{"formula": "CaTl₅PbH", "sg": "P4/nmm, #129", "case": "wavelength: 633, thickness: 10", "xc": "r2SCAN+rVV10", "chroma C*": 2, "share of sunlight that a flat surface absorbs [%]": 23, "share of daylight that a film 10 nm thick passes [%]": 25, "width of the hyperbolic range of photon energy [eV]": 0.02}
{"formula": "LiPd", "sg": "R3̄m, #166", "case": "wavelength: 633, thickness: 10", "xc": "r2SCAN meta-GGA", "chroma C*": 3, "share of sunlight that a flat surface absorbs [%]": 37, "transmittance of daylight through a film 10 nm thick [%]": 47, "width of the hyperbolic range of photon energy [eV]": 1.34, "contrast of the reflectance between polarisations at 633 nm [points]": 43}
{"formula": "LiMg2Sn2", "sg": "I4/mmm", "case": "wavelength: 300, thickness: 10", "xc": "DFT (PBE)", "chroma C*": 4, "share of sunlight that a flat surface absorbs [%]": 24, "share of daylight that a film 10 nm thick passes [%]": 16, "width of the hyperbolic range of photon energy [eV]": 0.00}
{"formula": "Na2TiNiH6", "sg": "P4/mmm", "case": "wavelength: 1064, thickness: 10", "xc": "DFT (PBEsol)", "chroma C*": 23, "share of sunlight that a flat surface absorbs [%]": 48, "transmittance of daylight through a film 10 nm thick [%]": 63, "width of the hyperbolic range of photon energy [eV]": 0.00, "contrast of the reflectance between polarisations at 1064 nm [points]": 27}